{"formula": "HgCdTe2", "sg": "P-4m2, tetragonal", "xc": "Stillinger-Weber (force field)", "E_mix (ref. CdTe and HgTe, both F-43m) [meV per atom]": 0.02}